First-principles data

According to r2SCAN, rhombohedral Ni<sub>2</sub>Si<sub>3</sub>P<sub>3</sub> [R-3, no. 148] has a volume of the unit cell (hexagonal axes, 48 atoms) of 728.6 Å³ and a volume per atom of 15.18 Å³.